DFT results

Within GGA-PBE, tetragonal ScNd2Si2 (P4/mbm, no. 127) is found to have a unit cell volume of 241.1 Å³ and a number of formula units Z of 2.
Within r²SCAN, rhombohedral Ni2TiZrSi2 (R3m, no. 160) is found to have a unit cell volume (hexagonal axes) of 273.7 Å³, a number of atoms in the cell of 18 and a volume per atom of 15.21 Å³.
tetragonal LuBaTe2Br (P4/mmm, no. 123) was studied in GGA-PBEsol, where its unit cell volume (Z = 1) equals 177.6 Å³ and its volume per atom equals 35.52 Å³.
Cd2HgSeTe2 (C2) was studied in r²SCAN, where its unit cell volume (Z = 2) equals 356.4 Å³.
MgCdPI (P3m1) was studied in PBEsol+D3(BJ), where its unit cell volume equals 113.8 Å³ and its number of atoms in the cell equals 4.
Within OFR2, tetragonal Nb5Si3 (I4/mcm, no. 140) is found to have a unit cell volume (32 atoms) of 510.7 Å³.
Within r²SCAN, ZnCdSn2Sb4 (I-4) is found to have a unit cell volume of 532.2 Å³, a number of atoms in the cell of 16 and a volume per atom of 33.26 Å³.
Na2In2SiS6 (Cc) was studied in SCAN, where its unit cell volume (Z = 4) equals 1096 Å³.